DFT results

OsO4 [C2/c]; r²SCAN; volume of the unit cell: 322.8 Å³; number of atoms in the cell: 20; volume per atom: 16.14 Å³
Bi1 Mo1 O4 [Cmcm, #63]; r²SCAN; cell volume V: 325.0 Å³; number of atoms in the cell: 24; volume per atom: 13.54 Å³
Co1 Ga1 Zn1 [Pmmm, #47]; r²SCAN; cell volume V (3 atoms): 44.10 Å³
Ga4 Ho1 Ni1 [Cmcm, #63]; GGA-PBE; unit-cell volume (Z = 4): 411.4 Å³
Ag3MnF6 [P21/c]; r2SCAN+U; volume of the conventional unit cell: 276.8 Å³; number of formula units Z: 2
As7 Co1 Hg8 P8 [P1, #1]; r²SCAN; unit cell volume (Z = 1): 583.0 Å³
Ga4 In1 P4 Sb1 [Imm2, #44]; PET-MAD-S 1.6+D3(BJ) (machine-learned potential); unit cell volume: 446.1 Å³; number of atoms in the cell: 20
Cr1 Pb1 Pt6 [P4/mmm, #123]; SevenNet-l3i5 (machine-learned potential); unit-cell volume: 131.2 Å³; number of atoms in the cell: 8; volume per atom: 16.40 Å³
Al2 Ga2 P3 Sb1 [R3m, #160]; MS2; unit cell volume (hexagonal axes): 534.7 Å³; number of formula units Z: 3
O2 Ru1 [I4_1/amd, #141]; r2SCAN+rVV10; unit cell volume (12 atoms): 143.4 Å³
P1 Pa1 Pt1 [P-6m2, #187]; GGA-PBE; unit cell volume: 57.24 Å³; number of formula units Z: 1
Br1 Cl3 Nb2 O3 [Pna2_1, #33]; r²SCAN; cell volume (Z = 4): 897.1 Å³